Simulation summary

Crystal & Symmetry & Functional & Result \\
\hline
Rh3VZn2 & Cmmm, orthorhombic & r2SCAN meta-GGA & unscreened intraband plasma energy 2.23 eV; lowest bare plasma energy over all polarisations 1.93 eV; lowest plasmon energy ħω_pl 13.30 eV; solar absorptance of an opaque sample 41 %; VLT (10 nm film) 11 %; spectral width of the hyperbolic regime 0.00 eV \\
SrMgF4 & Cmcm & r2SCAN meta-GGA & Mg–F nearest-neighbor distance 1.91 Å; Sr–F nearest-neighbor distance 2.47 Å \\